Computed values

formula; symmetry; functional; remark; result
nickelskutterudite (NiAs3); Im-3; r2SCAN; -; "unit cell volume (Z = 8) 579.2 Å³; volume per atom 18.10 Å³"
PbSnO2; P4mm; r²SCAN+rVV10; -; "unit cell volume 73.28 Å³; number of formula units Z 1"
BrMg2P; R3m; r²SCAN+D3(BJ); -; unit cell volume (hexagonal axes, Z = 3) 318.9 Å³
VNb2Pt2S10; P-3m1; rev-vdW-DF2; -; "unit cell volume 283.0 Å³; number of formula units Z 1"
ordered CdGe0.5Si0.5As2; I-42m; PET-MAD-S 1.6 (machine-learned potential); -; "unit cell volume 396.3 Å³; number of atoms in the cell 16"
CsSe3; P-1; PBEsol; -; "unit cell volume (16 atoms) 540.7 Å³; volume per atom 33.80 Å³"
TiOF2 (titanium oxyfluoride); I4cm; r2SCAN; -; unit cell volume (Z = 4) 222.7 Å³
B4Ta3V; Pmm2; PBEsol; -; "unit cell volume 84.90 Å³; number of atoms in the cell 8"
Sc2SiS; R-3m; PBEsol; -; unit cell volume (hexagonal axes, 12 atoms) 220.2 Å³
Ga3NPSb; P3m1; PBEsol; -; "unit cell volume 117.2 Å³; number of formula units Z 1"
AgCuGa2Se4; I-4; r2SCAN; -; "unit cell volume (16 atoms) 373.0 Å³; volume per atom 23.31 Å³"
Bi5Cu4S10; C2/m; r2SCAN; -; "unit cell volume 837.1 Å³; number of atoms in the cell 38; volume per atom 22.03 Å³"
GeIrLa; P4/nmm; r2SCAN; -; "unit cell volume 133.4 Å³; number of atoms in the cell 6"
Cu19Mn2Rh7; P4/mmm; PBE; -; "unit cell volume 357.3 Å³; number of atoms in the cell 28"
wurtzite ZnS; P63mc; Stillinger-Weber (force field); -; "unit cell volume 78.99 Å³; number of formula units Z 2"
AlMo16S32Ti4; P-43m; r2SCAN; -; "unit cell volume 973.1 Å³; number of atoms in the cell 53"
GeHfO8SiSn; I-4m2; PBEsol; -; "unit cell volume 267.5 Å³; number of formula units Z 2"
Ag2GeS3; Cmc2_1; PBEsol; -; "unit cell volume (24 atoms) 518.0 Å³; volume per atom 21.58 Å³"
BeSe; P63/mmc; LDA; -; "unit cell volume 56.58 Å³; number of atoms in the cell 4; volume per atom 14.15 Å³"
Ag2BaGaMg; Imm2; HISS; doubtful: it relaxed to a cell whose proportions differ from the given one's by over 8%; unit cell volume (10 atoms) 256.0 Å³
MnFeO3; R3; HSE06; -; "unit cell volume (hexagonal axes) 304.4 Å³; number of formula units Z 6"
ScPdPtZn; F-43m; LDA; -; "unit cell volume (16 atoms) 239.8 Å³; volume per atom 14.99 Å³"
FePSbSc3Y3; Pm; PBEsol; -; "unit cell volume 196.5 Å³; number of atoms in the cell 9; volume per atom 21.83 Å³"
cubic antiperovskite Ba3NSb; Pm-3m; r2SCAN; -; "unit cell volume 167.5 Å³; number of formula units Z 1"
CaMgPI; R3m; PBE+D3(BJ); -; unit cell volume (hexagonal axes, Z = 3) 309.1 Å³
1T-TiSe2; P-3m1; LDA; -; unit cell volume (Z = 1) 59.35 Å³
CoSiTa; F-43m; HSE06; -; "unit cell volume 173.0 Å³; number of formula units Z 4; volume per atom 14.42 Å³"
MgO8Sb2Sn; C2/m; PBEsol; -; "unit cell volume 324.9 Å³; number of atoms in the cell 24"
BiP; R3m; PBEsol; -; "unit cell volume (hexagonal axes) 148.3 Å³; number of atoms in the cell 6"
CdCu2HfO4; P-3m1; MACE-MPA-0 (machine-learned potential); -; "unit cell volume (Z = 1) 113.6 Å³; volume per atom 14.20 Å³"
Ca2IrZn6; P-3m1; HSE06; -; "unit cell volume 166.0 Å³; number of atoms in the cell 9"
CuInNi2; P4/mmm; SevenNet-l3i5 (machine-learned potential); -; "unit cell volume 53.57 Å³; number of formula units Z 1"